DFT-PBE predicts that Li9Al4 [C2/m] has a calculated band gap of 0.00 eV.
DFT-PBEsol gives SiO2 (silicon(IV) oxide) [Cc] a Debye temperature derived from elastic moduli of 424.2 K. Measurements on SiO2 (amorphous) find a Debye temperature of 495 K (from elastic constants, low-temperature limit).
DFT-r2SCAN gives AgCu2PSe3S [Pmn21] a calculated density of 5.33 g/cm^3, an energy above the convex hull of competing phases of 6 meV atom⁻¹ and a cohesive energy of 3.30 eV atom⁻¹.
r2SCAN+rVV10 predicts that CoNiSi4 (100) [C2/m] (18.5 Å film) has an E_vac − EF of 5.12 eV.
DFT-PBEsol predicts that ScZrB2C [R3m] has a resistivity ρ at 300 K of 15.6 micro-ohm cm.
DFT-PBE predicts that UHf2Mo2 [R-3m] has a formation energy of 0.10 eV atom⁻¹.
DFT-r2SCAN gives NaCuHfSe3 [Cmcm] a calculated density of 6.36 g/cm^3, an energy above the convex hull of competing phases of 15 meV atom⁻¹ and a cohesive energy of 4.37 eV atom⁻¹.
DFT-PBEsol gives ThPtP [I41md] (wavelength: 633, thickness: 10) a CIELAB yellow-blue coordinate b* of 1, a C*ab of 2, an integrated solar absorptance A_sol of an optically flat surface of 52 %, a T_vis (daylight, 10 nm thick film) of 27 %, a photon-energy span of the hyperbolic band of 0.00 eV and a 633 nm reflectivity contrast between light polarizations of 7 points.
DFT-r2SCAN gives La2MgNi2 (110) [P4/mbm] (no spin) an E_vac − EF of 3.01 eV.
DFT-PBEsol predicts that Li4Cl3F [Pm-3m] has a Debye temperature derived from elastic moduli of 467.6 K.
DFT-PBEsol predicts that B2 CoAl [Pm-3m] (+1.5% uniaxial strain along [110]) has a lowest zone-center optical phonon frequency (negative if imaginary) of 323.2 cm-1, an electron-phonon interaction constant lambda of 0.066 and an electron mean free path at 300 K of 61.53 nm.
DFT-PBE predicts that Mo5Si2P [I4/mcm] has a magnetization M of 0.00 Bohr magnetons per atom.